Q: What does HSE06 give for BaIrGe2 (R-3m)?
A: The computed E_gap is 0.00 eV.

Task: estimate the HSE06 result for RbYBe2Cl8 (R-3).
Answer: computed E_gap 5.28 eV

Task: estimate the HSE06 with spin-orbit coupling result for gahnite (zinc aluminate) (geometry: r2SCAN).
Answer: computed E_gap 5.99 eV

Task: estimate the r²SCAN result for InGe2 (Cmcm).
Answer: computed E_gap 0.00 eV

Task: estimate the r2SCAN+rVV10 result for C2H12FeN10O6 (P-1).
Answer: computed E_gap 0.00 eV

Q: What does HSE06 give for NpNi2Ge2 (P4/mmm) (+0.5% strain applied along the [001] axis)?
A: The computed E_gap is 0.00 eV.

Task: estimate the HSE06 result for Rb2AuInBr4 (P2/m).
Answer: computed E_gap 3.35 eV

Task: estimate the HSE12s result for TaNi2Te2 (Pnma).
Answer: computed E_gap 0.00 eV

Q: What does HSE06 give for CsPdTc2O8 (C2/m)?
A: The computed E_gap is 1.22 eV.

Q: What does r2SCAN+D3(BJ) give for HfZr3S8 (C2/m) (+5.4% shear strain between [010] and [100])?
A: The computed E_gap is 1.13 eV.

Task: estimate the r2SCAN+rVV10 result for Pb4Hg3S6Se (R3m) (at p = 1 GPa).
Answer: computed E_gap 0.62 eV

Task: estimate the LDA result for BeFe2Si (Fm-3m) (at the lattice parameters of CoFe2Si).
Answer: computed E_gap 0.00 eV

Task: estimate the r²SCAN result for GaZr6N4 (Cmcm).
Answer: computed E_gap 0.00 eV

Task: estimate the HSE06 result for SrAg5F8 (I-4m2).
Answer: computed E_gap 0.96 eV

Task: estimate the HSE06 result for Sr4Mg5La (P4/mmm).
Answer: computed E_gap 0.00 eV

Q: What does HSE06 give for Ti2In3 (P4/m)?
A: The computed E_gap is 0.00 eV.

Q: What does r2SCAN+rVV10 give for potassium pentasulfide (K2S5) (P2_12_12_1)?
A: The computed E_gap is 1.92 eV.

Task: estimate the HSE06 result for Li2HgPuCl8 (P2/m).
Answer: computed E_gap 2.23 eV

Task: estimate the HSE06 result for magnetoplumbite-type strontium hexaaluminate.
Answer: computed E_gap 6.55 eV
In the lab, SrAl12O19 (P63/mmc) shows a band gap of 7.6 eV (magnetoplumbite, approximate).

Task: estimate the AM05 result for TaRu2Al5 (I4/mmm).
Answer: computed E_gap 0.00 eV

Q: What does M06-SX give for Co3CdN (Pm-3m)?
A: The computed E_gap is 0.00 eV.

Q: What does r²SCAN give for Zr3CP (Cmcm)?
A: The computed E_gap is 0.00 eV.

Task: estimate the PBEsol result for LiZrPtIn (F-43m) (-1% biaxial strain parallel to (001)).
Answer: computed E_gap 1.19 eV

Task: estimate the GW (G0W0 from r2SCAN) result for Sr2Hf3O8 (C2/m).
Answer: computed E_gap 6.75 eV

Q: What does HSE06 give for La2Ni2AsP (P-6m2)?
A: The computed E_gap is 0.00 eV.

Task: estimate the HSE06 result for TlHg2AlBr4 (P1).
Answer: computed E_gap 2.56 eV

Task: estimate the AM05 result for ScAgSi (P-6m2).
Answer: computed E_gap 0.00 eV

Task: estimate the r2SCAN0 result for K2PdSe10 (Pbam).
Answer: computed E_gap 2.65 eV

Q: What does r2SCAN+rVV10 give for hexagonal magnesium diboride?
A: The computed E_gap is 0.00 eV.
Experimentally, MgB2 (P6/mmm) has a band gap of 0 eV (a metal, no gap).

Q: What does mBEEF give for Cr4MoN3 (P6_3/mmc)?
A: The computed E_gap is 0.00 eV.

Task: estimate the r2SCAN+rVV10 result for orthorhombic lithium thiogallate.
Answer: computed E_gap 3.66 eV
Experimentally, it has a band gap of 4.15 eV.

Task: estimate the LDA result for TaMoNiAl (F-43m).
Answer: computed E_gap 0.00 eV